First-principles data

| Crystal | Space group | Functional | Result |
|---|---|---|---|
| Rb2MoCl4Br2 | I4/mmm | PET-OMat-S (machine-learned potential) | conventional cell volume 575.0 Å³; number of atoms in the cell 18; volume per atom 31.95 Å³ |
| Ta2MnCo5B2 | P4/mbm | r2SCAN | cell volume V (Z = 2) 218.2 Å³ |
| UVN2 | Pnma | PBE | unit-cell volume 183.7 Å³; number of formula units Z 4 |
| half-Heusler ScNiSb | F-43m | PBEsol | volume of the conventional unit cell 219.7 Å³; number of atoms in the cell 12 |
| TaTe4 (tantalum tetratelluride) | P4/mcc | PBEsol | unit cell volume 287.8 Å³; number of atoms in the cell 10 |
| LaScPt2Ga2 | P-3m1 | optB88-vdW | unit cell volume (Z = 1) 120.4 Å³ |
| FeSi | Pm-3m | PBEsol | unit cell volume 20.38 Å³; number of formula units Z 1 |
| Na3Ag2AuF6 | C2/m | MS-PBEl | volume of the conventional unit cell 388.2 Å³; number of formula units Z 2 |
| CoFe | P-6m2 | r2SCAN | volume of the unit cell (2 atoms) 20.02 Å³; volume per atom 10.01 Å³ |
| BaSrTaN3 | C2/c | r2SCAN | unit cell volume 421.2 Å³; number of formula units Z 4; volume per atom 17.55 Å³ |
| InAlPSb | P3m1 | PBE | unit cell volume 111.3 Å³; number of formula units Z 1 |
| 211 MAX phase Zr2AlC | - | r2SCAN | unit cell volume 139.1 Å³; number of formula units Z 2; volume per atom 17.39 Å³ |
| ZnFe2O4 (ZFO) | I-42d | r²SCAN+U | volume of the conventional unit cell (28 atoms) 346.1 Å³ |
| AcCoSbO6 | C2 | r²SCAN+U | cell volume 244.8 Å³; number of formula units Z 2 |
| Li2CuSb | F-43m | PBE | volume of the unit cell (16 atoms) 255.0 Å³; volume per atom 15.94 Å³ |
| Mg2PbGeAs4 | I-4 | PBEsol | cell volume (16 atoms) 428.0 Å³ |
| HfNbS2Te2 | P3m1 | rVV10 | unit cell volume (6 atoms) 151.4 Å³ |
| Ba4TlCdSn2 | R-3m | SevenNet-0 (machine-learned potential) | volume of the unit cell (hexagonal axes, 24 atoms) 936.3 Å³ |
| Ba2Sr3CdO6 | Pmm2 | PBE+D3 | unit cell volume (Z = 1) 213.6 Å³ |
| Cr2ZrS4 | C2/m | PBEsol | unit cell volume 242.0 Å³; number of formula units Z 2 |
| Ba3SrSeTe3 | Amm2 | HSE06 | cell volume 645.7 Å³; number of atoms in the cell 16 |
| tetragonal cesium superoxide | - | SevenNet-l3i5 (machine-learned potential) | unit cell volume (Z = 2) 146.7 Å³; volume per atom 24.45 Å³ |
| AuAsF8 | P-1 | r²SCAN+D4 | unit cell volume 304.6 Å³; number of atoms in the cell 20 |
| Rh7Sn3 | C2/m | optB86b-vdW | unit-cell volume (20 atoms) 310.5 Å³ |
| Ag2HgSnSe2Te2 | Fmm2 | HISS+SOC | volume of the unit cell 980.4 Å³; number of formula units Z 4 |
| Ca2MgNSb | P4/mmm | PBEsol | unit cell volume 101.0 Å³; number of atoms in the cell 5; volume per atom 20.20 Å³ |
| CsCe2AgS5 | I4/mcm | r²SCAN+rVV10 | cell volume (36 atoms) 882.7 Å³ |
| Dy2Se3 (dysprosium(III) selenide) | Pnma | PBE | cell volume V 493.0 Å³; number of formula units Z 4 |
| Zr2MoSi2 | P4/mbm | HSE06 | conventional cell volume 169.3 Å³; number of formula units Z 2; volume per atom 16.93 Å³ |
| WPd3 | Fmmm | MACE-MPA-0 (machine-learned potential) | cell volume (16 atoms) 243.9 Å³ |
| NaPoSeS | F222 | r2SCAN | cell volume V (32 atoms) 815.2 Å³ |
| Ca4N2HBr | R-3m | r2SCAN | conventional cell volume (hexagonal axes) 435.4 Å³; number of formula units Z 3 |